Calculated properties

formula, symmetry, theory, remark, magnetic moment [μB per formula unit]
orthorhombic NaAs2F7, No. 59, r²SCAN+rVV10, -, 0.00
CrSi3, P-1, r2SCAN, the magnetic order is undecided, 0.05
orthorhombic Sr2RuO5, No. 62, r2SCAN, -, 0.00
tetragonal ScAg4, No. 87, r2SCAN, -, 0.00
MnS, Fm-3m, LDA, not the ground state, 4.03
monoclinic SrCuMnS3, No. 11, r2SCAN, -, 4.00
trigonal Ni4RhIn, No. 156, r2SCAN, -, 2.8
hexagonal VNiGa, No. 194, PBEsol, -, 0.00
trigonal CsRb2ScTa2O8, No. 164, r2SCAN, -, 0.00
monoclinic ZnBeSi2N4, No. 7, r2SCAN, -, 0.00
triclinic Tl2AgBSe4, No. 2, PBEsol, -, 0.00
triclinic MnAlW2O8, No. 2, r²SCAN+U, -, 0.00